According to hybrid DFT (HSE06), MnCr2SnSe6 [R3] (remark: another spin order may be lower) has a total magnetic moment per formula unit of 11.0 μB. At the r2SCAN+rVV10 level, ZrNiSe5 [No. 31] shows a net magnetic moment of 0.00 μB per formula unit. According to r2SCAN+rVV10, AuPtBaSb2 [No. 11] has a total magnetic moment of 0.00 μB per formula unit. At the DFT (r2SCAN) level, CsNi(CN)2Cl [I4/mmm] shows a total magnetic moment of 0.00 μB/formula unit. At the hybrid DFT (HSE06) level, CdTl2GeTe4 [No. 121] shows a net moment per formula unit of 0.00 μB. According to DFT (r2SCAN), L11 PtAg [R-3m] has a total spin moment per formula unit of 0.00 μB. At the DFT (LDA) level, VZrHfSe6 [No. 146] (remark: another spin order may be lower) shows a net magnetic moment per formula unit of 1.18 μB. According to r2SCAN+U, CrNbO4 [I41md] has a total magnetic moment of 0.00 μB/formula unit. According to mBEEF, FeSrBaSbO6 [No. 216] (remark: another spin order may be lower) has a total spin moment of 5.0 μB/formula unit. According to DFT (r2SCAN), InRuCo2C [Cmmm] (remark: another spin order may be lower) has a total magnetic moment of 1.8 μB per formula unit. At the r2SCAN+rVV10 level, BiAcPo [No. 139] shows a total spin moment of 0.00 μB/formula unit. According to DFT-PBEsol, NbRuN2Br2 [P-6m2] (remark: another spin order may be lower) has a magnetic moment of 3.49 μB per formula unit. According to r2SCAN+D4, 1T-TiS2 [P-3m1] has a magnetic moment of 0.00 μB per formula unit. At the DFT (r2SCAN) level, Ni8LaCaC2 [No. 191] shows a net moment of 0.00 μB/formula unit. At the DFT (r2SCAN) level, Cs4BS2I3 [No. 189] shows a net magnetic moment per formula unit of 0.00 μB. At the hybrid DFT (HSE06) level, Al4SrO7 [No. 15] shows a magnetic moment of 0.00 μB/formula unit. At the r2SCAN+U level, pyrochlore V2Dy2O7 (remark: 4f moments left out) shows a total spin moment of 2.00 μB/formula unit. According to DFT (r2SCAN), CsBa3N3Te3 [No. 10] has a magnetic moment of 0.00 μB/formula unit. At the OFR2 level, Al8NiCoPt2Ru4 [No. 139] (remark: another spin order may be lower) shows a magnetic moment per formula unit of 0.63 μB. At the r2SCANh level, CuAgS4 [No. 10] shows a net moment of 0.00 μB per formula unit. According to DFT (r2SCAN), double perovskite BiNaCs2Cl6 has a total magnetic moment per formula unit of 0.00 μB. According to r2SCAN+rVV10, PbLu2S4 [Fd-3m] has a total spin moment of 0.00 μB/formula unit. At the DFT (LDA) level, ReSn2S6 [P-3m1] (remark: another spin order may be lower) shows a net moment of 0.64 μB/formula unit. According to DFT-PBEsol, Ag11Sr3 [No. 71] has a net moment per formula unit of 0.00 μB. According to r2SCAN+rVV10, OsCuBr6 [No. 12] has a net moment per formula unit of 0.00 μB. According to DFT (r2SCAN), Gd3ZnO [No. 166] has a magnetic moment of 0.00 μB per formula unit. According to DFT-PBEsol, CuAs2PtO6 [No. 146] (remark: another spin order may be lower) has a total spin moment of 0.97 μB per formula unit. At the DFT (LDA) level, HfV2SnS8 [Pm] (remark: another spin order may be lower) shows a net magnetic moment of 1.61 μB/formula unit. According to r2SCANh, rock-salt MgS has a total magnetic moment per formula unit of 0.00 μB. At the DFT (r2SCAN) level, half-Heusler RhHfAs [No. 216] shows a total spin moment of 0.00 μB/formula unit. According to r2SCAN+rVV10, Zn4P2BrCl [No. 121] has a total spin moment of 0.00 μB/formula unit. According to DFT (r2SCAN), ZnLi2SeS [No. 160] has a magnetic moment of 0.00 μB per formula unit.